Calculated properties

At the r2SCAN + SOC level, orthorhombic ScCuBaTe3 [Cmcm] (remark: The undoped crystal's own electrons and holes change the coefficient by 10 μV/K or more up to 10¹⁹ per cm³ at 600 K and up to 10¹⁹ at 900 K, and the second set's often at heavier doping and lower temperature too. Those values hang on the gap, and on giving electrons and holes the same relaxation time. r2SCAN usually makes a gap too narrow. HSE06 gives these bands a gap of 0.60 eV) shows an intrinsic σ/τ at room temperature of 0.0093 ×10¹⁸ per Ω m s, an intrinsic σ/τ at 600 K of 0.27 ×10¹⁸ per Ω m s and an intrinsic σ/τ at 900 K of 1.1 ×10¹⁸ per Ω m s. At the HSE06 + SOC level, tetragonal InPt5As [P4/mmm] shows an undoped conductivity σ along lattice vector a divided by scattering time τ at room temperature of 160 ×10¹⁸ per Ω m s, an undoped conductivity σ along lattice vector a divided by scattering time τ at 600 K of 160 ×10¹⁸ per Ω m s, an undoped conductivity σ along lattice vector a divided by scattering time τ at 900 K of 170 ×10¹⁸ per Ω m s, an intrinsic electrical conductivity in the c direction divided by the relaxation time at room temperature of 260 ×10¹⁸ per Ω m s, an intrinsic electrical conductivity in the c direction divided by the relaxation time at 600 K of 260 ×10¹⁸ per Ω m s and an intrinsic electrical conductivity in the c direction divided by the relaxation time at 900 K of 270 ×10¹⁸ per Ω m s.